Computed values

Calculations on the (100) cubic La32RuBi15Sb16 surface (No. 221) with RPBE yield a ΔE_N (RPBE) of -0.79 eV.